Computed values

We ran r2SCAN on Au3In2Sb (No. 63) and found that its electrons per atom (filled shells, Au 5d) is 9.6, its band centre from the Fermi level (filled shells, Au 5d) is -5.07 eV, its electrons per atom (filled shells, In 5s) is 1.4, its band centre from the Fermi level (filled shells, In 5s) is -5.38 eV, its electrons per atom (filled shells, In 5p) is 2.0 and its band centre from the Fermi level (filled shells, In 5p) is -3.56 eV.